DFT results

Sc2SnSe4 [Fd-3m] by HSE06 => calculated bandgap 1.14 eV
Sr$_2$Ir$_2$Sn [C2/c] by r2SCAN => calculated bandgap 0.00 eV
Hf4FeCuP2 [Pm] by HSE06 => calculated bandgap 0.00 eV
CH$_3$F$_2$NOS [P$\bar{1}$] by rVV10 => calculated bandgap 4.39 eV
manganite (MnO(OH)) by HSE06 => calculated bandgap 3.24 eV
CsRbTe [P4/nmm], (001) biaxial strain, ε = -3% by DD-RSH-CAM => calculated bandgap 3.73 eV
NaInS$_2$ [P$\bar{3}$m1] by RS-DDH => calculated bandgap 3.11 eV [measured: NaInS2 (R-3m): band gap 2.3 eV]
Sr$_2$Cu$_2$AlGaN$_2$ [P4mm], (1+1) SL by mBEEF => calculated bandgap 0.00 eV
La3Ag4P4O2 [I4/mmm] by r2SCAN => calculated bandgap 0.00 eV
MgVGaO4 [Imma] by r2SCAN => calculated bandgap 0.00 eV
NbVO5 [P4/nmm], +2% uniaxial strain along [001], other dimensions held by evGW@r2SCAN => calculated bandgap 4.10 eV
In$_2$GeSe [I$\bar{4}$2d] by HSE06 => calculated bandgap 0.39 eV
Ru(HF2)F3 [C2/c] by HSE06 => calculated bandgap 3.32 eV
KFe(HSO4)(SO4)·2H2O [P1] by HSE06 => calculated bandgap 4.26 eV
ReWCr10 [P-1], +3% biaxial strain in the (001) plane, other dimensions held by HSEsol => calculated bandgap 0.00 eV
NbWMoC3 [Cm] by WC => calculated bandgap 0.00 eV
Mg$_2$Cd$_4$Se$_2$S$_3$Te [Cm], +5.4% shear, axes [100] and [010] by HSE06 => calculated bandgap 1.78 eV
SrCuAgGeS$_3$Se [P1] by HSE06 (remark: doubtful: this method may have relaxed the cell to another structure than the given one) => calculated bandgap 1.75 eV
Zr$_3$SeS$_5$ [R3], +1% biaxial (0001) strain at constant perpendicular cell length by DD-RSH-CAM => calculated bandgap 1.98 eV
PtP$_2$O$_7$ [P2$_1$/c] by HSE06 => calculated bandgap 3.35 eV
Ga$_2$ScAsS$_3$ [Cm] by PBEsol => calculated bandgap 0.89 eV
InGe$_3$N$_5$ [Pm] by r2SCAN => calculated bandgap 1.76 eV
ScBiSe [I4/mmm] by HSE12s => calculated bandgap 0.00 eV
C7H12Cl6N6O6 [C2], at 2 GPa by r2SCAN+D3(BJ) => calculated bandgap 4.23 eV
Sr$_4$Se$_3$S [R$\bar{3}$m] by HSE06 => calculated bandgap 3.09 eV
AcCo4O8 [C2/m] by HSE06 => calculated bandgap 2.29 eV
Ga4P3As [R-3m] by LDA => calculated bandgap 0.00 eV [measured: GaP0.75As0.25 (alloy, F-43m): band gap 2.12 eV (300 K, indirect, single-crystal epitaxial film, optical measurement)]
K3Y2US6 [C2/m] by HSE06 => calculated bandgap 0.99 eV
YScN$_2$ [R$\bar{3}$m] by TPSS (remark: doubtful: the gap is so narrow that the bands may be crossed or inverted) => calculated bandgap 0.04 eV
Ag$_4$In$_3$Sn$_3$ [P2/c], in the Ni$_4$In$_3$Sn$_3$ lattice by N12 => calculated bandgap 0.00 eV
CdHg$_3$S$_3$Se [R3m] by r2SCAN50+SOC => calculated bandgap 2.43 eV
C$_{10}$H$_6$Tl$_2$F$_4$N$_4$ [C2/m], under 3 GPa pressure by r2SCAN+D3(BJ) => calculated bandgap 1.94 eV